DFT results

- Ca5Sn3F in I4/mcm: HSE06 maximum absolute local magnetic moment on Sn (atomic-sphere integration) 0.12 μB
- BaScO3 in #221: HSE06 maximum absolute local magnetic moment on O (atomic-sphere integration) 0.35 μB
- MgMn2Fe2(PO4)4 in #6: HSE06 maximum absolute local magnetic moment on Mn (atomic-sphere integration) 4.06 μB, maximum absolute local magnetic moment on Fe (atomic-sphere integration) 4.01 μB
- Al2SbO6 in #136: HSE06 maximum absolute local magnetic moment on O (atomic-sphere integration) 0.20 μB
- K3Ca(PO4)2 in C2/m: HSE06 maximum absolute local magnetic moment on O (atomic-sphere integration) 0.33 μB
- VPO4·H2O in #15: HSE06 maximum absolute local magnetic moment on V (atomic-sphere integration) 1.53 μB
- LiTiV2O6 in #1: HSE06 maximum absolute local magnetic moment on V (atomic-sphere integration) 1.50 μB
- Ca3Mn2SbO9 in P-1: HSE06 maximum absolute local magnetic moment on Mn (atomic-sphere integration) 3.35 μB